First-principles data

Within r2SCAN meta-GGA, intermetallic Mg6Zn5In [P2/m, #10] is found to have an energy above hull of 79 meV/atom, a cohesive energy of 1.73 eV/atom, a states at Fermi level of 0.32 per eV per atom, an unenhanced Sommerfeld coefficient of 9.0 mJ/(mol K²) and a density of 4.44 g/cm³. Nb4SnC2Bi [P-6m2, #187] was studied in r2SCAN meta-GGA, where its energy above hull equals 83 meV/atom, its cohesive energy equals 6.19 eV/atom, its states at Fermi level equals 0.47 per eV per atom, its unenhanced Sommerfeld coefficient equals 8.80 mJ/(mol K²), its density equals 9.18 g/cm³ and its formation energy with spin-orbit coupling equals -0.373 eV/atom. scandium ruthenium indium silicide (Sc3RuIn3Si2) [P-62m, #189] was studied in r2SCAN meta-GGA, where its energy above hull equals 153 meV/atom, its cohesive energy equals 4.42 eV/atom, its states at Fermi level equals 0.31 per eV per atom, its unenhanced Sommerfeld coefficient equals 6.57 mJ/(mol K²) and its density equals 6.01 g/cm³. Within r2SCAN meta-GGA, niobium nickel phosphide (Nb2Ni12P7) [P-6, #174] is found to have an energy above hull of 0.0 meV/atom, a cohesive energy of 5.05 eV/atom, a states at Fermi level of 0.24 per eV per atom, an unenhanced Sommerfeld coefficient of 11.8 mJ/(mol K²) and a density of 7.66 g/cm³. intermetallic CaY2Ga6 [P6/mmm, #191] was studied in r2SCAN meta-GGA, where its energy above hull equals 16 meV/atom, its cohesive energy equals 3.74 eV/atom, its states at Fermi level equals 0.37 per eV per atom, its unenhanced Sommerfeld coefficient equals 7.83 mJ/(mol K²) and its density equals 5.49 g/cm³. Within r²SCAN+U, Fe3O2(O2)3 [R-3m, #166] is found to have an energy above hull of 257 meV/atom, a states at Fermi level of 0.06 per eV per atom, an unenhanced Sommerfeld coefficient of 1.5 mJ/(mol K²) and a density of 4.12 g/cm³. Within r2SCAN meta-GGA, calcium cobalt ruthenium boride (Ca2CoRu3B4) [P-4m2, #115] is found to have an energy above hull of 27 meV/atom, a cohesive energy of 5.63 eV/atom, a states at Fermi level of 0.34 per eV per atom, an unenhanced Sommerfeld coefficient of 8.1 mJ/(mol K²) and a density of 5.44 g/cm³. SrLa5N6 [C2/m] was studied in r2SCAN meta-GGA, where its energy above hull equals 50 meV/atom, its cohesive energy equals 5.52 eV/atom, its states at Fermi level equals 0.77 per eV per atom, its unenhanced Sommerfeld coefficient equals 21.7 mJ/(mol K²) and its density equals 6.48 g/cm³. strontium cerium iron oxide (Sr3CeFe2O9) [P-3m1, #164] was studied in r²SCAN+U, where its energy above hull equals 83 meV/atom, its states at Fermi level equals 0.07 per eV per atom, its unenhanced Sommerfeld coefficient equals 2.4 mJ/(mol K²) and its density equals 5.56 g/cm³. intermetallic W2MoAl8 [C2/m, #12] was studied in r2SCAN meta-GGA, where its energy above hull equals 0.0 meV/atom, its cohesive energy equals 4.83 eV/atom, its states at Fermi level equals 0.05 per eV per atom, its unenhanced Sommerfeld coefficient equals 1.3 mJ/(mol K²), its density equals 6.88 g/cm³ and its formation energy with spin-orbit coupling equals -0.246 eV/atom. Within r2SCAN meta-GGA, chromium manganese gallium nitride (Cr2MnGaN) [Pmm2, #25] is found to have an energy above hull of 73 meV/atom, a cohesive energy of 3.93 eV/atom, a states at Fermi level of 0.57 per eV per atom, an unenhanced Sommerfeld coefficient of 6.75 mJ/(mol K²) and a density of 6.43 g/cm³. Within r2SCAN meta-GGA, intermetallic Mg8Pt2Sn [C2/m, #12] is found to have an energy above hull of 40 meV/atom, a cohesive energy of 3.05 eV/atom, a states at Fermi level of 0.32 per eV per atom, an unenhanced Sommerfeld coefficient of 8.4 mJ/(mol K²), a density of 5.30 g/cm³ and a formation energy with spin-orbit coupling of -0.469 eV/atom. Within r2SCAN meta-GGA, intermetallic Mn2ZnIn [P4/mmm, #123] is found to have an energy above hull of 31 meV/atom, a cohesive energy of 2.63 eV/atom, a states at Fermi level of 0.40 per eV per atom, an unenhanced Sommerfeld coefficient of 3.80 mJ/(mol K²) and a density of 7.34 g/cm³. Within r2SCAN meta-GGA, intermetallic ScPd6Sn2 [C2/m, #12] is found to have an energy above hull of 29 meV/atom, a cohesive energy of 4.56 eV/atom, a states at Fermi level of 0.34 per eV per atom, an unenhanced Sommerfeld coefficient of 7.11 mJ/(mol K²), a density of 10.26 g/cm³ and a formation energy with spin-orbit coupling of -0.646 eV/atom. intermetallic Au2CuAl [Fm-3m, #225] was studied in r2SCAN meta-GGA, where its energy above hull equals 0.0 meV/atom, its cohesive energy equals 3.84 eV/atom, its states at Fermi level equals 0.25 per eV per atom, its unenhanced Sommerfeld coefficient equals 2.36 mJ/(mol K²), its density equals 13.31 g/cm³ and its formation energy with spin-orbit coupling equals -0.278 eV/atom. Within r2SCAN meta-GGA, intermetallic YMg2Pd3 [P4/mmm, #123] is found to have an energy above hull of 43 meV/atom, a cohesive energy of 4.05 eV/atom, a states at Fermi level of 0.42 per eV per atom, an unenhanced Sommerfeld coefficient of 6.00 mJ/(mol K²) and a density of 7.14 g/cm³.